Ta6FeSb2 (P-62m)
functional: MACE-MPA-0 (machine-learned potential)
cell volume V: 161.9 Å³
number of formula units Z: 1

Sc₆AsS₅ (C2/m, No. 12)
functional: r2SCAN meta-GGA
cell volume V (Z = 2): 435.8 Å³

CaMgHgF6 (P42nm)
functional: r2SCAN meta-GGA
cell volume V: 257.2 Å³
number of formula units Z: 2

CaAl2TiO6 (I-42m)
functional: RPBE
cell volume V: 201.5 Å³
number of formula units Z: 2

Al₃GaN₄ (Cm, No. 8)
functional: r2SCAN meta-GGA
cell volume V: 170.4 Å³
number of formula units Z: 2
volume per atom: 10.65 Å³

Al₃Rh₂W (P4/mmm, No. 123)
functional: optPBE-vdW
cell volume V: 85.36 Å³
number of formula units Z: 1

NiSbAs (P2₁3, No. 198)
functional: r2SCAN meta-GGA
cell volume V: 217.1 Å³
number of atoms in the cell: 12
volume per atom: 18.09 Å³

Al₃HoC₃ (P6₃/mmc, No. 194)
functional: r2SCAN meta-GGA
cell volume V: 173.5 Å³
number of formula units Z: 2
volume per atom: 12.39 Å³

GaMo₅Ta₆ (Immm, No. 71)
functional: r2SCAN meta-GGA
cell volume V: 399.1 Å³
number of formula units Z: 2
volume per atom: 16.63 Å³

Mg₃LaSb₃ (R3̄, No. 148)
functional: r2SCAN+rVV10
cell volume V (hexagonal axes, 42 atoms): 1294 Å³

antifluorite Mg₂C
functional: SevenNet-0+D3(BJ) (machine-learned potential)
cell volume V: 153.1 Å³
number of atoms in the cell: 12

IrSnSe (P2₁/c, No. 14)
functional: r2SCAN meta-GGA
cell volume V: 244.4 Å³
number of formula units Z: 4